Task: estimate the r²SCANh result for chalcopyrite-type BeSiP₂.
Answer: static dielectric constant 9.4

Q: What does PET-OMat-S (machine-learned potential) give for LaRuPbSi (P2₁/m)?
A: The mean atomic volume is 22.7 A^3/atom.

Task: estimate the DFT (r2SCAN) result for Tl2PtF5 (Immm).
Answer: magnetic moment per atom 0.00 μ_B/atom

Task: estimate the DFT (r2SCAN) result for Cs₂Rb₃F₆ (C2/m).
Answer: shortest Rb–F bond length 2.74 Å and shortest Cs–F bond length 2.91 Å

Task: estimate the DFT (r2SCAN) result for CuAl₂SiBS₇ (P3₁).
Answer: epitaxial strain on GaAs(111) (best simple symmetry-preserving lattice match) 2.4 %

Q: What does r²SCAN+rVV10 give for KOsBr6 (R-3m)?
A: The K 3p orbital occupancy per atom is 6.0, the centroid of the occupied K 3p PDOS (E_VBM = 0) is -12.93 eV, the Os 5d orbital occupancy per atom is 6.0, the centroid of the occupied Os 5d PDOS (E_VBM = 0) is -3.74 eV, the Br 4p orbital occupancy per atom is 5.3 and the centroid of the occupied Br 4p PDOS (E_VBM = 0) is -2.09 eV.

Task: estimate the r²SCAN with HSE06 band edges result for the Hᵢ defect in ordered Ba₀.₅Sr₀.₅O (R3̄m) (in the growth that favours it most).
Answer: E_form at the VBM (q = +1) -1.52 eV and E_form at the VBM (q = -1) 4.75 eV

Task: estimate the DFT (r2SCAN) result for CsCdPdF6 (Imma).
Answer: electron effective mass 2.70 m0

Task: estimate the r²SCAN+U+SOC result for hole-type charge carriers in CdI2-type NiO₂ (remark: The undoped crystal's own electrons and holes change the coefficient by 10 μV/K or more up to 10¹⁸ per cm³ at 900 K, and the second set's often at heavier doping and lower temperature too. Those values hang on the gap, and on giving electrons and holes the same relaxation time. HSE06 gives these bands a gap of 2.48 eV).
Answer: maximum PF/τ at 300 K 35 ×10¹⁰ W/(m K² s), maximum PF/τ at 600 K 61 ×10¹⁰ W/(m K² s) and maximum PF/τ at 900 K 77 ×10¹⁰ W/(m K² s)

Q: What does r²SCAN with HSE06 band edges give for interstitial H in BaZn2(AsO4)2 (P21/c)?
A: The (+1/-1) transition level above the valence band is 3.73 eV and the (+1/-1) transition level below the conduction band is 1.47 eV.

Q: What does DFT (r2SCAN) give for Ag₅PSe₄Cl₂ (Amm2)?
A: The centroid of the occupied Cl 3p PDOS (E_VBM = 0) is -3.28 eV.

Task: estimate the DFT-PBEsol result for Cu8Sb (I4/mmm).
Answer: bulk modulus B 147 GPa

Q: What does DFT-PBEsol give for In5SnSb3Te (P1) (-3.6% uniaxial strain along [010])?
A: The lowest zone-center optical phonon frequency (negative if imaginary) is 41.97 cm^-1.

Q: What does DFT (r2SCAN) give for Ti2RhAl3 (P63/mmc)?
A: The titanium electric field gradient (Vzz) is 0.15 ×10²¹ V/m², the Ti-site field-gradient asymmetry parameter is 0.00, the absolute value of eQV_zz/h at the titanium nucleus is 0.912 MHz, the highest nuclear quadrupole resonance frequency of titanium is 0.195 MHz, the rhodium electric field gradient (Vzz) is 1.72 ×10²¹ V/m² and the Rh-site field-gradient asymmetry parameter is 0.00.

Task: estimate the hybrid DFT (HSE06) result for PdGe64 (R-3m).
Answer: calculated band gap including spin-orbit coupling 0.35 eV

Q: What does HSE06+SOC give for hole-type charge carriers in LiCaGaN₂ (P2₁/c)?
A: The thermoelectric power at 900 K and a carrier density of 1e+18 cm⁻³ is 755 uV/K, the thermoelectric power at 900 K and a carrier density of 1e+19 cm⁻³ is 557 uV/K, the thermoelectric power at 900 K and a carrier density of 1e+20 cm⁻³ is 360 uV/K and the thermoelectric power at 900 K and a carrier density of 1e+21 cm⁻³ is 172 uV/K.

Q: What does r²SCAN shifted to the HSE06 gap give for AlB₁₂C₂ (Cm)?
A: The principal refractive index at 589 nm (16° from a) is 2.05, the b-axis refractive index at 589 nm is 2.71 and the RI at 589 nm (47° from the c axis) is 2.76.

Q: What does PET-OMat-S (machine-learned potential) give for Rh₄Fe (R3̄m) (at 8 GPa)?
A: The mean atomic volume is 13.0 A^3/atom.

Task: estimate the r²SCAN+rVV10 result for CuCrO₄ (Imma).
Answer: magnetic moment per atom 0.00 μ_B/atom

Task: estimate the HSE06+D3(BJ) result for C₂H₂N₆O₄ (P2₁/c).
Answer: calculated smallest valence-to-conduction band gap at the same k-point 4.987 eV

Task: estimate the DFT (r2SCAN) result for AuCu₃ (I4/mmm).
Answer: resistivity ρ at 300 K 2.6 uOhm cm
Experimentally, AuCu3 (Pm-3m) has a resistivity of 5.5 μΩ cm (equilibrium atomic order at 150 C; measurement temperature not clearly stated).

Task: estimate the rVV10 result for 2H-MoTe₂ (P6₃/mmc) (+1.5% shear strain between [1-100] and [0001]).
Answer: lowest zone-center optical phonon frequency (negative if imaginary) 21.79 cm^-1

Q: What does DFT (r2SCAN) give for TmRh₂Si₂ (I4/mmm)?
A: The bandwidth of hyperbolic dispersion is 0.00 eV and the average interband ε₂ between 800 and 2500 nm is 32.

Task: estimate the DFT (r2SCAN) result for the TaMo₂Be₂(310) surface (P4/mbm).
Answer: workfunction 4.23 eV

Q: What does HSE06+SOC give for a MgSe/ZnSe₀.₅₆₂₅Te₀.₄₃₇₅ heterostructure on ZnSe₀.₃₇₅Te₀.₆₂₅(001)?
A: The conduction band step from MgSe to ZnSe₀.₅₆₂₅Te₀.₄₃₇₅ is -0.241 eV, the valence band step from ZnSe₀.₅₆₂₅Te₀.₄₃₇₅ to MgSe is -1.43 eV, the calculated bandgap of MgSe is 3.52 eV and the calculated bandgap of ZnSe₀.₅₆₂₅Te₀.₄₃₇₅ is 1.85 eV.

Q: What does DFT-PBEsol give for HfTaAl (P6₃/mmc)?
A: The DOS within ~0.2 eV of EF is 0.386 states/eV per atom, the isotropic shear modulus μ (Hill approximation) is 78.38 GPa, the isotropic Young's modulus in the Voigt–Reuss–Hill (VRH) scheme is 200.9 GPa, the c11 is 269.0 GPa, the c12 is 125.8 GPa and the c13 is 60.19 GPa.

Task: estimate the Stillinger-Weber (force field) result for Cd3HgZn2Te6 (Cm) (+3% biaxial strain in the (100) plane) (remark: without LO-TO splitting).
Answer: highest-frequency Γ mode without LO–TO splitting 255 cm^-1

Task: estimate the r²SCAN+D4 result for the (22-1) surface of P4O3S6 (P21/m).
Answer: surface energy 0.13 J/m^2

Q: What does r²SCAN with the coupling to phonons give for CaNi₅Si₂ (Immm)?
A: The r2SCAN electronic specific heat coefficient γ, including any spin-orbit correction is 12.65 mJ/(mol K²).

Task: estimate the DFT (r2SCAN) result for YCuO3 (Pbcm) (at 300 K).
Answer: cubic force at classical thermal amplitudes (% of harmonic) 15, percentage contribution of four-phonon processes to the scattering of heat-carrying phonons 4 and tunnelling contribution as a percentage of thermal conductivity 3

Q: What does r²SCAN+SOC give for hole-type charge carriers in C₁₀H₁₄B₂CdCl₄N₂O₄ (P1̄)?
A: The thermoelectric power at 600 K and a carrier density of 1e+18 cm⁻³ is 750 uV/K, the thermoelectric power at 600 K and a carrier density of 1e+19 cm⁻³ is 552 uV/K, the thermoelectric power at 600 K and a carrier density of 1e+20 cm⁻³ is 353 uV/K and the thermoelectric power at 600 K and a carrier density of 1e+21 cm⁻³ is 149 uV/K.

Q: What does r²SCAN+rVV10 give for the 119Sn Mössbauer resonance in ilmenite-type TiSnO₃ (R3̄)?
A: The isomer shift (IS) at the Sn site relative to CaSnO₃ or SnO₂ is 2.88 mm/s, the quadrupole splitting (QS) at the Sn site is 1.71 mm/s, the tin electric field gradient (Vzz) is -20.7 ×10²¹ V/m² and the Sn-site field-gradient asymmetry parameter is 0.00.